Within r2SCAN+rVV10, Th8Tc3Te4S (space group R-3m) is found to have an E_form of -0.9 eV per atom.
ZrMoCrN3 (space group Imm2) was studied in PET-OMat-S (machine-learned potential), where its E_form equals -0.7 eV per atom.
Within MACE-MPA-0 (machine-learned potential), Sc2CoAl8 (space group P4/mmm) is found to have an E_form of -0.5 eV per atom.
Rb2NaHoF6 (space group I4/m) was studied in r2SCAN meta-GGA, where its E_form equals -3.6 eV per atom.
Within OFR2, L12 Pd3Sn is found to have an E_form of -0.5 eV per atom.
Within r2SCAN meta-GGA, Sc2Zr4Sn3C3 (space group C2/c) is found to have an E_form of -0.9 eV per atom.
Zr4Ta2C5 (space group C2/m) was studied in BEEF-vdW, where its E_form equals -0.9 eV per atom.
Ti3Ni5P4 (space group Pm) was studied in r2SCAN meta-GGA, where its E_form equals -1.0 eV per atom.
Within r2SCAN+rVV10, K3PaGe2Se6 (space group C2/m) is found to have an E_form of -1.1 eV per atom.
Within r2SCAN meta-GGA, Al4BN5 (space group R3m) is found to have an E_form of -1.4 eV per atom.
Within r2SCAN meta-GGA, ordered Hg0.4Cd0.6Se0.2S0.8 (space group I-4m2) is found to have an E_form of -0.6 eV per atom.
Within rev-vdW-DF2, Li2MoTe4 (space group I-42m) is found to have an E_form of -0.3 eV per atom.
Within DFT (PBEsol), LaV2Si2C (space group P4/mmm) is found to have an E_form of -0.7 eV per atom.
Within DFT (PBEsol), AlB2-type terbium diboride is found to have an E_form of -0.6 eV per atom.
Within r2SCAN meta-GGA, Mg14AlSb (space group Amm2) is found to have an E_form of 0.0 eV per atom.
Y10Ga3As3 (space group P-62m) was studied in SCAN+rVV10 (remark: doubtful: it includes the strain energy of another functional's geometry), where its E_form equals -1.0 eV per atom.
Within DFT-LDA, Mo2C (molybdenum hemicarbide) (space group Pbcn) is found to have an E_form of -0.2 eV per atom. As measured, it has a formation enthalpy of -52.3 kJ/mol (orthorhombic, 298 K).
Ni6GeO8 (space group Fm-3m) was studied in r2SCAN+U, where its E_form equals -1.4 eV per atom.
TlCdHfF7 (space group Cmcm) was studied in r2SCAN meta-GGA, where its E_form equals -3.2 eV per atom.
Within r2SCAN+U, BiCd2FeO6 (space group P2_1/c) is found to have an E_form of -1.3 eV per atom.
Within r2SCAN meta-GGA, La11Co5In (space group C2/m) is found to have an E_form of -0.1 eV per atom.
Cu2GeTe3 (copper germanium telluride) (space group Fdd2) was studied in HSE06 hybrid DFT (remark: doubtful: it includes the strain energy of another functional's geometry), where its E_form equals -0.2 eV per atom. In experiments on Cu2GeTe3 (phase not stated), the formation enthalpy is -92 kJ/mol (298 K, EMF).
K2AcBiS4 (space group P2/m) was studied in r2SCAN+rVV10, where its E_form equals -1.6 eV per atom.
Within r2SCAN+rVV10, Mg2InSbTe2 (space group Pmn21) is found to have an E_form of -0.7 eV per atom.
Within r2SCAN meta-GGA, La2Fe4Sb5 (space group Cm) is found to have an E_form of -0.5 eV per atom.
Rh2In9 (space group P2_1/c) was studied in r2SCAN meta-GGA, where its E_form equals -0.3 eV per atom.
Heusler ScPd2Pb was studied in r2SCAN meta-GGA, where its E_form equals -0.7 eV per atom.
Within PET-OMat-S (machine-learned potential), Ti2SnN (space group R3m) is found to have an E_form of -1.1 eV per atom.
A substitutionally disordered alloy of Nb0.5V1.5O5 (space group C2/c) was studied in r2SCAN meta-GGA, where its E_form equals -2.5 eV per atom.
Within HSE06 hybrid DFT, CrTeBr (space group R3m) (remark: doubtful: it includes the strain energy of another functional's geometry) is found to have an E_form of -0.8 eV per atom.
BaCu2BS4 (space group I-42m) was studied in r2SCAN meta-GGA, where its E_form equals -0.9 eV per atom.
ordered HgTe0.875Se0.125 (space group F-43m) was studied in r2SCAN+rVV10, where its E_form equals -0.2 eV per atom.